Computed values

WTl4O5 (I4, tetragonal)
functional: r2SCAN+U
cell volume V: 364.6 Å³
number of atoms in the cell: 20

CsCl-type AlPd
functional: DFT-LDA
cell volume: 27.54 Å³
number of atoms in the cell: 2

Zn2HgMg2Te5 (I-4m2, tetragonal)
functional: AM05
unit cell volume: 651.5 Å³
number of atoms in the cell: 20

HfScMg (I4mm, tetragonal)
functional: r2SCAN meta-GGA
unit-cell volume (6 atoms): 137.2 Å³
volume per atom: 22.87 Å³

Mn4ZnS5 (R3m, rhombohedral)
functional: r2SCAN+rVV10
unit-cell volume (hexagonal axes, 30 atoms): 621.0 Å³

ZnTi2Zr3 (P4/mmm, tetragonal)
functional: r2SCAN+D3(BJ)-ATM
unit-cell volume (6 atoms): 117.3 Å³
volume per atom: 19.55 Å³

Sr4GeN4 (C2/c, monoclinic)
functional: r2SCAN+rVV10
conventional cell volume (Z = 4): 646.6 Å³

PaCs2Cl6 (P-3m1, trigonal)
functional: r2SCAN+rVV10
unit cell volume (Z = 1): 288.7 Å³
volume per atom: 32.08 Å³

wurtzite AlN (P63mc)
functional: WC
cell volume: 42.20 Å³
number of formula units Z: 2

Zn4Te3Se (P-43m)
functional: HSE06+D3
unit cell volume (8 atoms): 209.1 Å³

InPd (P63/mmc, hexagonal)
functional: HSE06 hybrid DFT
unit-cell volume (4 atoms): 81.38 Å³

Zn5Mg (R32, rhombohedral)
functional: PET-OMAD-S (machine-learned potential)
volume of the unit cell (hexagonal axes, 18 atoms): 267.3 Å³

NbTa3 (P4/mmm, tetragonal)
functional: r2SCAN+rVV10
unit cell volume: 71.48 Å³
number of formula units Z: 1

Si3As2Se3 (P-1, triclinic)
functional: r2SCAN+rVV10
unit cell volume: 402.1 Å³
number of formula units Z: 2

HgSr2F6 (Immm, orthorhombic)
functional: r2SCAN meta-GGA
volume of the unit cell (Z = 2): 279.4 Å³

Pb4O2SBr2 (C2/m, monoclinic)
functional: DFT (PBEsol)
unit cell volume: 449.1 Å³
number of formula units Z: 2

clinosafflorite (CoAs2)
functional: r2SCAN+rVV10
unit cell volume (12 atoms): 182.2 Å³

AlBNAs (P-6m2, hexagonal)
functional: MACE-MPA-0+D3(BJ) (machine-learned potential)
remark: doubtful: it relaxed to a cell whose proportions differ from the given one's by over 8%
unit cell volume (4 atoms): 55.36 Å³
volume per atom: 13.84 Å³

Ba3PoS2 (P63/mmc)
functional: r2SCAN+rVV10
cell volume V (Z = 2): 440.4 Å³

Ge2Si2C (R3m, rhombohedral)
functional: GFN1-xTB (tight binding)
unit cell volume (hexagonal axes): 553.3 Å³
number of formula units Z: 6
volume per atom: 18.44 Å³

BiTiPb2O6 (Fm-3m, cubic)
functional: DFT (PBEsol)
unit cell volume (40 atoms): 558.0 Å³

Ru7Al (P-6m2)
functional: r2SCAN meta-GGA
cell volume (8 atoms): 108.7 Å³

WB4 (P63/mmc, hexagonal)
functional: PET-OMAD-S (machine-learned potential)
unit cell volume (Z = 2): 81.82 Å³

W (Im-3m)
functional: DFT (PBE)
volume of the unit cell (2 atoms): 31.91 Å³

W2HgSeS3 (P2/m, monoclinic)
functional: r2SCAN meta-GGA
unit cell volume: 292.9 Å³
number of atoms in the cell: 14

Na3ErCl6 (P-3c1)
functional: r2SCAN+rVV10
cell volume V (Z = 6): 1486 Å³
volume per atom: 24.76 Å³

Cu2Sc (I4/mmm, tetragonal)
functional: PET-OMat (a learned potential that was trained on PBE), at its own relaxed structure and not DFT's
cell volume V: 90.90 Å³
number of formula units Z: 2

SnGe3SSe3 (R3m, rhombohedral)
functional: PET-OMat-S (machine-learned potential)
unit cell volume (hexagonal axes, 24 atoms): 581.4 Å³
volume per atom: 24.23 Å³

GeSc2Se2Te2 (Imm2)
functional: r2SCAN meta-GGA
unit cell volume: 372.2 Å³
number of atoms in the cell: 14

RbPaP2O8 (P-3, trigonal)
functional: r2SCAN meta-GGA
unit cell volume (Z = 1): 208.4 Å³

Ge2SSe3 (P3m1, trigonal)
functional: DFT-LDA
volume of the conventional unit cell: 126.9 Å³
number of formula units Z: 1

Cr2Nb2HfN5 (Imm2, orthorhombic)
functional: DFT (PBEsol)
volume of the unit cell (Z = 2): 200.4 Å³